DFT results

V2O3F3 (P1), W substituting for V (site 1 of 4), 1 in 12
functional: DFT (r2SCAN)
remark: doubtful: the result may have an error that comes from the set-up or the analysis
average bond length at the dopant site (5 nearest neighbors): 1.861 Å